Computed values

Within r2SCAN+rVV10 with the gap of HSE06, with independent particles, HgIn2Se3 (C2/m) is found to have a largest principal refractive index in the long-wavelength limit of 2.85 and a Wemple–DiDomenico oscillator energy of 3.9 eV.

Within r2SCAN+rVV10 with the gap of HSE06, with independent particles, BiTaO4 (C2/c) is found to have a largest principal refractive index in the long-wavelength limit of 2.37 and a Wemple–DiDomenico oscillator energy of 7.4 eV.